| crystal | space group | functional | highest polar longitudinal optical phonon frequency [cm^-1] |
|---|---|---|---|
| Ca2MnO4 | I41/acd | r2SCAN+U and HSE06 | 829 |
| orthorhombic Li₂KBO₃ | Pnma, orthorhombic | r2SCAN | 1396 |
| orthorhombic ZnFeF₅·2H₂O | Imma, orthorhombic | r2SCAN+U and HSE06 | 3673 |
| orthorhombic dithorium oxide phosphate (Th₂O(PO₄)₂) | Cmce, orthorhombic | r2SCAN | 1223 |